Calculated properties

Formula & Space group & Case & Method & Remark & Result \\
\hline
CuNi5S8 & F-43m & - & DFT-r2SCAN & - & V_zz(Cu) 0.00 ×10²¹ V/m² \\
SrCuO2 & Cmcm & (001) surface, ending in SrCuO2 over SrCuO2, from the bulk band edges & DFT-r2SCAN & - & surface electron affinity χ 2.85 eV \\
BaSrYSbO6 & I-4 & - & DFT-HSE06 & - & m_e* 0.40 m_0 \\
La2FeAlO6 & I4/m & neutral V_Fe center, 40-atom simulation cell & WC & not the ground state & total spin moment m_s of the cell 6 Bohr magnetons; max. atomic spin moment m_s 1.720 Bohr magnetons \\
AcAg2Zn3 & P6/mmm & - & DFT-r2SCAN & - & unscreened Drude plasma energy 5.40 eV; minimum principal-axis bare plasma energy ħω_p,min 5.23 eV; lowest plasmon excitation energy 11.19 eV; localized surface plasmon resonance quality factor −ε_1/ε_2 at 633 nm 0.33; absorptance averaged over the solar spectrum in the opaque limit 32 %; visible transmittance T_vis at a film thickness of 10 nm 23 % \\
La2Pd3GaAs4 & P-4m2 & - & DFT-r2SCAN & - & V_zz(La) 1.27 ×10²¹ V/m²; (V_xx − V_yy)/V_zz at the La site 0.53; La quadrupolar coupling magnitude 6.32 MHz; highest zero-field quadrupole resonance frequency of the La nuclei 1.31 MHz; V_zz(Ga) -6.58 ×10²¹ V/m²; (V_xx − V_yy)/V_zz at the Ga site 0.00 \\
IrPb2 & Fm-3m & on the lattice of IrSn2 & DFT-r2SCAN & - & N(E) within ~0.2 eV of E_F 0.348 states/eV per atom; mean carrier speed at the Fermi energy 8.834 10⁵ m/s \\
ScCo3B2 & P6/mmm & (10-10) slab, top layer ScCo, then B & DFT-r2SCAN & - & work function Φ 4.40 eV \\
AuRh2Se4 & Fd-3m & - & DFT-r2SCAN & metallic, and in good metals electrons carry most of the heat & B/G 4.99; longitudinal speed of sound 3.99 km s⁻¹; shear sound velocity 1.59 km s⁻¹; average sound velocity 1.80 km s⁻¹; θ_D 194 K; minimum phonon thermal conductivity 0.53 W/m-K \\
Ag2TeO3 & P21/c & - & DFT-r2SCAN & - & m_e* 1.10 m_0 \\
h-boron nitride & P6_3/mmc & C_B–N_B pair & DFT-r2SCAN & some electrons of C_B–N_B(-2) may be the host's own & (-1/-2) level relative to the valence band maximum 4.41 eV \\
La6Ir2Te3Se & C2/m & - & r2SCAN+rVV10 & - & ρλ product along the least favorable axis 88.6 ×10⁻¹⁶ Ω m² \\